{"formula": "CdCl2 (cadmium chloride)", "sg": "R-3m, #166", "xc": "revPBE+D3(BJ)", "volume of the conventional unit cell (hexagonal axes, 9 atoms) [Å³]": 220.7}
{"formula": "K2PdSb2", "sg": "Cmcm, #63", "xc": "r2SCAN", "conventional cell volume [Å³]": 628.2, "number of atoms in the cell": 20}
{"formula": "Ca3CuAl3Si2", "sg": "P-62m, #189", "xc": "PBEsol", "volume of the conventional unit cell [Å³]": 174.6, "number of atoms in the cell": 9}
{"formula": "MgZr2Sn", "sg": "P4/mmm, #123", "xc": "vdW-DF-C09", "volume of the conventional unit cell [Å³]": 85.00, "number of atoms in the cell": 4}
{"formula": "CaMg2Sb2", "sg": "P-3m1, #164", "xc": "PET-OMat-S (machine-learned potential)", "conventional cell volume [Å³]": 144.4, "number of formula units Z": 1}
{"formula": "LaScP", "sg": "I4/mmm", "xc": "r2SCAN", "volume of the conventional unit cell (12 atoms) [Å³]": 285.1}
{"formula": "MgCoTe3", "sg": "P-3, #147", "xc": "r²SCAN+rVV10", "volume of the conventional unit cell [Å³]": 1619, "number of atoms in the cell": 60, "volume per atom [Å³]": 26.99}
{"formula": "CrRhAs2", "sg": "Pmn21, #31", "xc": "r2SCAN", "unit cell volume (Z = 2) [Å³]": 126.2}
{"formula": "Cs2AgAuBr6", "sg": "I4/mmm, #139", "xc": "MACE-MPA-0 (machine-learned potential)", "unit cell volume (Z = 2) [Å³]": 740.7}
{"formula": "LaAlBi2", "sg": "P6/mmm, #191", "xc": "r2SCAN", "unit cell volume (24 atoms) [Å³]": 720.6}
{"formula": "Ba2Pd3", "sg": "Immm, #71", "xc": "HSE06", "conventional cell volume [Å³]": 256.5, "number of atoms in the cell": 10, "volume per atom [Å³]": 25.65}
{"formula": "B1 calcium oxide", "xc": "rigid-ion Morse (force field)", "conventional cell volume (8 atoms) [Å³]": 108.9}
{"formula": "Gd2SSe2", "sg": "P-6m2", "xc": "MACE-MPA-0 (machine-learned potential)", "conventional cell volume (Z = 1) [Å³]": 154.1}
{"formula": "Hg5ZnSSe5", "sg": "Pm, #6", "xc": "PBE", "cell volume V [Å³]": 346.0, "number of formula units Z": 1, "volume per atom [Å³]": 28.83}
{"formula": "Hf4GaSnN2", "sg": "P-6m2, #187", "xc": "PET-OMAD-S (machine-learned potential)", "unit cell volume [Å³]": 125.9, "number of atoms in the cell": 8, "volume per atom [Å³]": 15.73}
{"formula": "BaAg5", "sg": "P6/mmm, #191", "xc": "PBEsol", "unit cell volume (Z = 1) [Å³]": 138.0}
{"formula": "La2PtCuAl4", "sg": "Amm2, #38", "xc": "SevenNet-l3i5 (machine-learned potential)", "unit cell volume (Z = 2) [Å³]": 336.1}
{"formula": "InAl3P4", "sg": "P3m1, #156", "xc": "GFN1-xTB (tight binding)", "cell volume [Å³]": 181.9, "number of formula units Z": 1}
{"formula": "IrSiS", "sg": "P21/c", "xc": "r2SCAN", "unit-cell volume [Å³]": 188.8, "number of formula units Z": 4}
{"formula": "MoZn5", "sg": "Cmmm, #65", "xc": "r2SCAN", "unit cell volume [Å³]": 168.6, "number of atoms in the cell": 12}
{"formula": "ScZr2P3", "sg": "Pnma, #62", "xc": "r2SCAN", "unit cell volume [Å³]": 445.2, "number of atoms in the cell": 24, "volume per atom [Å³]": 18.55}
{"formula": "Au2ICl3", "sg": "Cc, #9", "xc": "r2SCAN", "unit cell volume [Å³]": 787.4, "number of formula units Z": 4, "volume per atom [Å³]": 32.81}
{"formula": "Ta3AsP2", "sg": "Fdd2", "xc": "PET-MAD-S 1.6 (machine-learned potential)", "unit cell volume [Å³]": 779.1, "number of atoms in the cell": 48}
{"formula": "Mg3Zn3S2Se3Te", "sg": "Pm, #6", "xc": "MACE-MPA-0 (machine-learned potential)", "conventional cell volume [Å³]": 302.3, "number of formula units Z": 1}